Crystal	Space group	Method	Remark	Result
Cu1 In1 Th1	F-43m	GGA-PBEsol	-	total magnetic moment per formula unit 0.00 μB
TiCoB	Cmcm	GGA-PBEsol	-	total magnetic moment 1.4 μB per formula unit
Ge1 Na2 O4 Zn1	Pc	HSE	-	total magnetic moment 0.00 μB/formula unit
Ca2ScMoO6	C2/m	vdW-DF-cx	doubtful	magnetic moment 0.00 μB/formula unit
Cl6 Cu1 Ni1 Tl2	P-3m1	HSE12s	another spin order may be lower	net moment per formula unit 3.0 μB
Cr1 F6 Mg1 Rb1	P312	TASK	another spin order may be lower	magnetic moment per formula unit 3.00 μB
F6 Hf1 Mg1	Fm-3m	r²SCAN	-	net magnetic moment 0.00 μB per formula unit
Re2 Si3	I4/mmm	r²SCAN	-	net moment 0.00 μB/formula unit
Co2 Mn1 Ni4 Ru1	Pmm2	GGA-PBEsol	doubtful; another spin order may be lower	magnetic moment 6.68 μB/formula unit
Ni16 O48 Sr15 V1	P1	r²SCAN+U	the magnetic order is undecided	net moment 3.00 μB/formula unit
C4 Nb4 Ti1	Cm	r²SCAN	-	total spin moment 0.00 μB/formula unit
Al2 Ge2 Ni3	R-3m	GGA-PBEsol	-	total spin moment 0.00 μB/formula unit